Calculations on C2/c BiO2(100) on Pbcn Rh2O3(100) with r²SCAN+rVV10 yield a work of separation of 1.32 J/m², a shortest distance across of 2.15 Å and an interface dipole of -0.99 eV.